DFT results

## PtSe0.486S1.514 (P-3m1), random substitutional alloy
DFT-HSE06 results
energy gap E_g from the VBM to the CB valley at k ≈ (0.28, 0.33, 0.05): 1.12 eV
energy gap E_g from the VBM to the CB valley at k ≈ (0.11, 0.17, 0.45): 1.19 eV